Q: What does r²SCAN give for a dilute Ir impurity in Mo24IrSi7 (space group No. 204)?
A: The solution energy E_sol of the solute is -0.19 eV, the dissolution energy per dopant atom at saturation is 0.49 eV, the dopant relaxation volume is 3.6 Å^3 and the vacancy–solute binding energy E_b is -0.08 eV.

Q: What does r²SCAN give for a dilute Al solute in Hf24AlGe15 (space group Imm2)?
A: The solution energy E_sol of the solute is -0.17 eV, the dissolution energy per dopant atom at saturation is 0.34 eV, the dopant relaxation volume is 2.0 Å^3 and the vacancy–solute binding energy E_b is -0.56 eV.